Calculated properties

Q: What does HSE06+D3 give for triclinic C4H12Br6O4Ta2 [P-1, triclinic]?
A: The d_max from Ta to its first coordination shell is 1.812 angstrom.

Q: What does DFT (r2SCAN) give for TaVIr10 [Imm2] (+1.2% biaxial strain in the (001) plane)?
A: The d_max from Ta to its first coordination shell is 2.818 angstrom and the strain component in the direction normal to (001) is -0.912 %.